compound & space group & theory & result \\
\hline
Lu$_{3}$Ni$_{4}$Sb$_{4}$Y & P-43m, #215 & PET-OMat-S (machine-learned potential) & unit cell volume (12 atoms) 247.8 Å³; volume per atom 20.65 Å³ \\
B$_{2}$IrLuNi$_{2}$ & Cmmm, #65 & r2SCAN meta-GGA & unit cell volume 138.2 Å³; number of atoms in the cell 12 \\